Calculated properties

Within PBEsol, HfNbC in Pmn2_1 is found to have a unit cell volume of 89.37 Å³, a number of formula units Z of 2 and a volume per atom of 14.90 Å³.
Within r²SCAN+U, CuMnNp2O8 in P-1 is found to have a unit cell volume of 298.1 Å³ and a number of atoms in the cell of 24.